{"formula": "tetragonal Sc-Pt-Au compound Sc2PtAu", "sg": "P4/mmm", "xc": "r²SCAN", "conventional cell volume (Z = 1) [Å³]": 74.16}
{"formula": "trigonal cobalt iridium silicide CoIr2Si2", "sg": "P-3m1", "xc": "OFR2", "cell volume [Å³]": 65.74, "number of atoms in the cell": 5, "volume per atom [Å³]": 13.15}
{"formula": "orthorhombic holmium gallium sulfide Ho3GaS6", "sg": "Cmc21", "xc": "r2SCAN+rVV10", "unit-cell volume (Z = 4) [Å³]": 888.8}
{"formula": "LiSb3O4Br2", "sg": "Amm2", "xc": "SevenNet-l3i5+D3(BJ) (machine-learned potential)", "cell volume V [Å³]": 343.1, "number of formula units Z": 2}
{"formula": "rhombohedral zirconium niobium carbide ZrNbC2", "sg": "R-3m", "xc": "r²SCAN", "unit cell volume (hexagonal axes) [Å³]": 145.0, "number of atoms in the cell": 12}
{"formula": "orthorhombic TiHfSrBaO6", "sg": "Pmm2", "xc": "TPSS", "conventional cell volume [Å³]": 134.7, "number of formula units Z": 1}
{"formula": "monoclinic hafnium tungsten niobium silicide HfW2NbSi4", "sg": "Pm", "xc": "MACE-MPA-0 (machine-learned potential)", "volume of the unit cell [Å³]": 121.9, "number of formula units Z": 1, "volume per atom [Å³]": 15.24}
{"formula": "monoclinic Ge6SSe3Te2", "sg": "C2/m", "xc": "PET-OMat-S (machine-learned potential)", "unit cell volume [Å³]": 577.2, "number of atoms in the cell": 24}
{"formula": "tetragonal Eu-Ag-Ga compound EuAg3Ga", "sg": "I4mm", "xc": "r²SCAN", "volume of the unit cell (Z = 2) [Å³]": 216.2}
{"formula": "hexagonal Cu-Co compound CuCo5", "sg": "P-62m", "xc": "optB88-vdW", "volume of the conventional unit cell (6 atoms) [Å³]": 65.35}
{"formula": "rhombohedral magnesium gallium rhodium fluoride MgGa7Rh8F48", "sg": "R-3", "xc": "r2SCAN0", "unit cell volume (hexagonal axes, Z = 3) [Å³]": 2223}
{"formula": "monoclinic Si4Ge3C", "sg": "Pm", "xc": "GGA-PBE", "volume of the unit cell [Å³]": 151.0, "number of formula units Z": 1, "volume per atom [Å³]": 18.87}